Simulation summary

compound, space group, system, functional, remark, result
MgCdSi2As4, I-4, Mg vacancy, DD-RSH-CAM, further charges may be stable, charge-state transition level (-/2-) referenced to the VBM 0.70 eV; charge-state transition level (-/2-) under the CBM 1.24 eV
orthorhombic calcium silicon nitride, -, "substitutional O impurity at the N site (O_N), on the 8c site with fractional coordinates (0.2, 0.57, 0.41)", r2SCAN with HSE06 band edges, further charges may be stable, charge-state transition level (+/-) referenced to the VBM 3.89 eV; charge-state transition level (+/-) under the CBM 0.85 eV
ZnMgSe2, No. 160, Se antisite on the Zn site (Se_Zn), r2SCAN+rVV10 with HSE06 band edges, -, charge-state transition level (-/2-) referenced to the VBM 2.17 eV; charge-state transition level (-/2-) under the CBM 0.60 eV
PdNa2O2, No. 71, Pd antisite on the Na site (Pd_Na), DD-RSH-CAM, -, charge-state transition level (+/0) referenced to the VBM 1.35 eV; charge-state transition level (+/0) under the CBM 3.50 eV; charge-state transition level (0/-) referenced to the VBM 3.39 eV; charge-state transition level (0/-) under the CBM 1.46 eV
theta-aluminum(III) oxide, -, substitutional F impurity at the O site (F_O), PBE0, -, charge-state transition level (+/-) referenced to the VBM 6.48 eV
monoclinic AlGaO3, No. 12, "substitutional N impurity at the O site (N_O), Wyckoff site 4i, x = 0.5, y = 0, z = 0.24", HSE06 hybrid DFT, -, charge-state transition level (+/0) referenced to the VBM 1.48 eV; charge-state transition level (+/0) under the CBM 3.71 eV; charge-state transition level (0/-) referenced to the VBM 3.05 eV; charge-state transition level (0/-) under the CBM 2.14 eV
In2Si2O7, C2/m, P on Si's site, DD-RSH-CAM, -, charge-state transition level (+/0) referenced to the VBM 6.45 eV; charge-state transition level (+/0) under the CBM 0.07 eV
alpha-molybdic anhydride, -, substitutional Pm impurity at the Mo site (Pm_Mo), HSE06 hybrid DFT, further charges may be stable; 4f levels left out, charge-state transition level (0/3-) referenced to the VBM 2.26 eV; charge-state transition level (0/3-) under the CBM 1.01 eV
orthorhombic zinc monoantimonide, -, substitutional Ge impurity at the Sb site (Ge_Sb), r2SCAN with HSE06 band edges, -, charge-state transition level (0/-) referenced to the VBM 0.00 eV; charge-state transition level (0/-) under the CBM 0.62 eV
zinc hexafluorostannate (ZnSnF6), No. 148, H interstitial (H_i), DD-RSH-CAM, -, charge-state transition level (+/-) referenced to the VBM 8.85 eV; charge-state transition level (+/-) under the CBM 1.90 eV
Sc5YN6, No. 12, "substitutional C impurity at the N site (C_N), Wyckoff site 4i, x = 0.26, y = 0, z = 0.74", r2SCAN with HSE06 band edges, -, charge-state transition level (0/-) referenced to the VBM 0.42 eV; charge-state transition level (0/-) under the CBM 0.53 eV
beta-salt of tartar, -, "substitutional N impurity at the O site (N_O), 8f site at (0.17, 0.4, 0.69)", r2SCAN with HSE06 band edges, -, charge-state transition level (0/-) referenced to the VBM 3.41 eV; charge-state transition level (0/-) under the CBM 2.38 eV
anorpiment (arsenious sulfide), -, "substitutional F impurity at the S site (F_S), Wyckoff site 2i, x = 0.31, y = 0.78, z = 0.62", DD-RSH-CAM, -, charge-state transition level (+/0) referenced to the VBM 1.13 eV; charge-state transition level (+/0) under the CBM 1.90 eV; charge-state transition level (0/-) referenced to the VBM 1.81 eV; charge-state transition level (0/-) under the CBM 1.23 eV
ZnCdSe2, No. 31, Se antisite on the Zn site (Se_Zn), HSE06 hybrid DFT, -, charge-state transition level (2+/+) referenced to the VBM 0.01 eV; charge-state transition level (2+/+) under the CBM 1.84 eV; charge-state transition level (+/0) referenced to the VBM 0.29 eV; charge-state transition level (+/0) under the CBM 1.56 eV; charge-state transition level (0/2-) referenced to the VBM 1.53 eV; charge-state transition level (0/2-) under the CBM 0.32 eV
ScCuS2, No. 156, "substitutional Cl impurity at the S site (Cl_S), crystallographic site 1a located at 0, 0, 0.62", r2SCAN with HSE06 band edges, -, charge-state transition level (+/0) referenced to the VBM 1.86 eV; charge-state transition level (+/0) under the CBM 0.03 eV
ZnAs2, P21/c, "As vacancy, site 4e at 0.39 0.58 0.72", DD-RSH-CAM, further charges may be stable, charge-state transition level (+/0) referenced to the VBM 0.47 eV; charge-state transition level (+/0) under the CBM 0.46 eV
Nb2Sr4O9, No. 176, "substitutional Cl impurity at the O site (Cl_O), Wyckoff site 12i, x = 0.08, y = 0.35, z = 0.6", r2SCAN with HSE06 band edges, -, charge-state transition level (+/0) referenced to the VBM 3.90 eV; charge-state transition level (0/-) referenced to the VBM 4.30 eV
WO8P2, No. 12, "substitutional C impurity at the O site (C_O), 8j, frac. coords. 0.11 0.26 0.11", r2SCAN+rVV10 with HSE06 band edges, further charges may be stable, charge-state transition level (0/-) referenced to the VBM 2.76 eV; charge-state transition level (0/-) under the CBM 0.84 eV
GaCuTeSe, No. 9, substitutional N impurity at the Te site (N_Te), HSE06 hybrid DFT, -, charge-state transition level (0/-) referenced to the VBM 0.04 eV; charge-state transition level (0/-) under the CBM 1.32 eV
zirconium orthogermanate (ZrGeO4), No. 88, Ge-site vacancy (V_Ge), HSE06 hybrid DFT, further charges may be stable, charge-state transition level (2-/4-) referenced to the VBM 2.46 eV; charge-state transition level (2-/4-) under the CBM 3.32 eV
α-quartz germanium(IV) oxide, -, Al-Al pair (Al_Ge–Al_Ge), HSE06 hybrid DFT, -, charge-state transition level (-/2-) referenced to the VBM 3.08 eV; charge-state transition level (-/2-) under the CBM 2.38 eV
CaCuSb, P63/mmc, interstitial H, r2SCAN with HSE06 band edges, -, charge-state transition level (0/-) referenced to the VBM 0.01 eV; charge-state transition level (0/-) under the CBM 0.29 eV
ZnMgSeS, No. 156, Se-site vacancy (V_Se), DD-RSH-CAM, further charges may be stable, charge-state transition level (2+/+) referenced to the VBM 2.01 eV; charge-state transition level (2+/+) under the CBM 1.64 eV; charge-state transition level (+/0) referenced to the VBM 2.10 eV; charge-state transition level (+/0) under the CBM 1.55 eV
ZnCu2SiTe3S, No. 8, Zn-site vacancy (V_Zn), r2SCAN with HSE06 band edges, further charges may be stable, charge-state transition level (-/2-) referenced to the VBM 0.15 eV; charge-state transition level (-/2-) under the CBM 0.95 eV
In4CdAs4Se, No. 160, substitutional N impurity at the Se site (N_Se), r2SCAN+rVV10 with HSE06 band edges, -, charge-state transition level (0/-) referenced to the VBM 0.04 eV; charge-state transition level (0/-) under the CBM 0.39 eV
CaSnB2O6, No. 148, Ca-site vacancy (V_Ca), DD-RSH-CAM, -, charge-state transition level (3+/+) referenced to the VBM 2.39 eV; charge-state transition level (3+/+) under the CBM 5.59 eV; charge-state transition level (+/-) referenced to the VBM 2.64 eV; charge-state transition level (+/-) under the CBM 5.34 eV; charge-state transition level (-/2-) referenced to the VBM 2.99 eV; charge-state transition level (-/2-) under the CBM 5.00 eV
dialuminum triselenide (Al2Se3), No. 9, "substitutional Ti impurity at the Al site (Ti_Al), crystallographic site 4a located at 0, 0.07, 0", DD-RSH-CAM, -, charge-state transition level (+/0) referenced to the VBM 0.18 eV; charge-state transition level (+/0) under the CBM 3.31 eV; charge-state transition level (0/-) referenced to the VBM 2.25 eV; charge-state transition level (0/-) under the CBM 1.25 eV
MgBaTe2, No. 62, H interstitial (H_i), HSE06 hybrid DFT, -, charge-state transition level (+/-) referenced to the VBM 0.85 eV; charge-state transition level (+/-) under the CBM 1.10 eV
rutile-type zinc(II) fluoride, -, Zn interstitial (Zn_i), DD-RSH-CAM, further charges may be stable, charge-state transition level (2+/+) referenced to the VBM 8.18 eV; charge-state transition level (2+/+) under the CBM 2.10 eV; charge-state transition level (+/0) referenced to the VBM 8.57 eV; charge-state transition level (+/0) under the CBM 1.71 eV
zinc telluride (ZnTe), -, substitutional H impurity at the Te site (H_Te), DD-RSH-CAM, -, charge-state transition level (+/-) referenced to the VBM 1.68 eV; charge-state transition level (+/-) under the CBM 1.12 eV; charge-state transition level (-/2-) referenced to the VBM 2.35 eV; charge-state transition level (-/2-) under the CBM 0.45 eV; charge-state transition level (2-/3-) referenced to the VBM 2.75 eV; charge-state transition level (2-/3-) under the CBM 0.05 eV
wurtzite beryllium telluride, -, substitutional Cu impurity at the Be site (Cu_Be), r2SCAN with HSE06 band edges, further charges may be stable, charge-state transition level (0/-) referenced to the VBM 0.46 eV; charge-state transition level (0/-) under the CBM 2.45 eV
C-type yttrium sesquioxide, -, substitutional Zn impurity at the Y site (Zn_Y), r2SCAN meta-GGA, some electrons of Zn_Y(-3) may be the host's own, charge-state transition level (-/3-) referenced to the VBM 4.60 eV